Calculated properties

Cs3SO4F (P-43m)
functional: PBEsol
Poisson's ratio (Hill average): 0.305
longitudinal speed of sound in a polycrystal: 3.199 km/s
transverse speed of sound in a polycrystal: 1.696 km/s
elastic Debye temperature: 199.3 K

gadolinium gallium garnet (Gd3Ga5O12)
functional: HSE06, on the structure from r2SCAN, of the electrons alone, at long wavelengths
birefringence in HSE06: 0.000
refractive index in HSE06: 1.935
experimental value: refractive index 1.97 (garnet, single crystal, at 589 nm)

Co2FeSi (Fm-3m), elements: metals
functional: r2SCAN
energy of the cheapest swap of two unlike atoms: 0.66 eV

paramelaconite (Cu4O3), temperature: 300, grain: 50
functional: Boltzmann equation in r2SCAN+U
mean width of the phonons, as a share of their frequency, at 300 K by the Boltzmann equation in r2SCAN+U: 1.04 %
share of the lattice thermal conductivity that is tunnelling between modes at 300 K by the Boltzmann equation in r2SCAN+U: 2.81 %

CsAgZrSe2S (P21/m)
functional: r2SCAN+SOC
r2SCAN gap with the coupling: 1.13 eV

HfTi2Zn3 (P-3m1)
functional: r2SCAN
mean Bader charge (Hf): 1.09 e
mean Bader charge (Ti): 1.07 e
mean Bader charge (Zn): -1.08 e

scheelite-type yttrium orthovanadate (I41/a), Ni_V, 10% Ni
functional: r2SCAN+rVV10
remark: doubtful: the cells may be in different spin or electronic states, so their differences needn't come from the stated change
net spin moment of the cell: 3 μB
largest spin moment on one atom: 1.475 μB

Cs2YbCl4 (I4/mmm)
functional: r2SCAN
lowest optical phonon at the zone centre (negative if imaginary): 38.51 cm⁻¹

C18H18SiSn (P-1)
functional: r2SCAN+rVV10
theoretical least direct gap with spin-orbit coupling: 4.28 eV

Tl2BeBr4 (P21/m)
functional: r2SCAN+rVV10
formation energy: -1.06 eV per atom

half-Heusler FeTiTe, 57Fe Mössbauer spectrum
functional: r2SCAN
isomer shift against α-iron (Fe): 0.21 mm/s
quadrupole splitting (Fe): 0.00 mm/s

ordered In4.5Ga0.5Pb (P4/mmm)
functional: PET-OMat-S (machine-learned potential)
remark: doubtful: it relaxed to a cell whose proportions differ from the given one's by over 8%; without LO-TO splitting
highest zone-center phonon frequency: 101 cm⁻¹

Fe5Si2S (P4/nmm)
functional: r2SCAN
volume: 12.8 Å³ per atom

CaIrB (P-6m2)
functional: r2SCAN
resistivity times mean free path along worst axis: 32.5 ×10⁻¹⁶ Ω m²

K3Na4Si3(BF4)F18 (Imm2)
functional: r2SCAN
largest electrons' part of the Pockels coefficient: 0.15 pm/V

BiTeS2O (P4/nmm), (101) surface, 11.3 Å film
functional: LDA
work function: 4.82 eV

Li3BiO4 (P42/mnm)
functional: r2SCAN shifted to the HSE06 gap
refractive index at long wavelengths: 2.07
electronic permittivity: 4.28
refractive index at 589 nm: 2.18
birefringence at long wavelengths: 0.028
birefringence at 589 nm: 0.034
Abbe number: 11

MgTaPd6 (P4/mmm), (001) surface
functional: RPA, on RPBE's structures
adsorption energy of H in the RPA: -0.26 eV
adsorption energy of CO in the RPA: -1.01 eV
adsorption energy of H less that of CO in the RPA: 0.74 eV

ordered BeSnAs1.5P0.5 (C2), Sb_Sn
functional: DD-RSH-CAM
transition level above valence band (+1/0): 1.12 eV
transition level below conduction band (+1/0): 0.26 eV

Cs2ZnPdF6 (Fm-3m)
functional: r2SCAN
nearest neighbours (Zn–F): 2.07 Å
nearest neighbours (Pd–F): 2.23 Å
nearest neighbours (Cs–F): 3.04 Å

CuGaAl (P4/nmm)
functional: HSE06
density of states within about 0.2 eV of the Fermi level: 0.239 states/eV per atom

Zr4TiAgIn2 (I4/mcm), (210) face
functional: r2SCAN
surface energy: 1.56 J/m²

Sr2Mg12Zn7 (P-6)
functional: r2SCAN
resistivity times mean free path along worst axis: 21.5 ×10⁻¹⁶ Ω m²

Fe2CoPt2 (C2/m)
functional: r2SCAN
sizes of spin moments (with spin-orbit coupling, Fe): 3.21 μB
sizes of spin moments (with spin-orbit coupling, Co): 2.00 μB
sizes of spin moments (with spin-orbit coupling, Pt): 0.36 μB
net spin moment (with spin-orbit coupling): 8.72 μB per formula unit

Na2ScBr5 (Cmcm)
functional: HSE06
theoretical band gap: 4.14 eV

amorphous Al2O3 with a crystalline HfW metal gate, with 7 O/nm² at the interface
functional: r2SCAN
remark: a learned potential made the glass
work function of the parted electrode: 4.106 eV
unrelaxed work of separation: 2.796 J/m²

Ca4SnTe5 (I4/mmm)
functional: r2SCAN+rVV10
vibrational free energy (50 K): 20 meV/atom
vibrational free energy (100 K): 14 meV/atom
vibrational free energy (200 K): -13 meV/atom
vibrational free energy (298 K): -52 meV/atom
vibrational free energy (600 K): -214 meV/atom
vibrational free energy (1000 K): -489 meV/atom

La7Pt3 (P63mc)
functional: r2SCAN
formation energy: -0.84 eV per atom

Li6OF4 (Cmcm)
functional: r2SCAN+SOC
valence spin splitting: 0.00 meV
valence spin splitting coefficient α: 0.00 eV Å
conduction spin splitting: 0.00 meV
conduction spin splitting coefficient α: 0.00 eV Å

iron palladium (Pmma)
functional: PBEsol+DMFT
theoretical band gap: 0.00 eV

Y2SiO5(001) with a Tl(0001) overlayer
functional: r2SCAN+rVV10 with HSE06 band edges
electron barrier: 2.84 eV

SiSe2 (I-42d), at 600 K
functional: r2SCAN+rVV10
lattice thermal conductivity within one 100 nm grain (a): 2.4 W/(m K)
lattice thermal conductivity within one 100 nm grain (b): 2.4 W/(m K)
lattice thermal conductivity within one 100 nm grain (c): 2.7 W/(m K)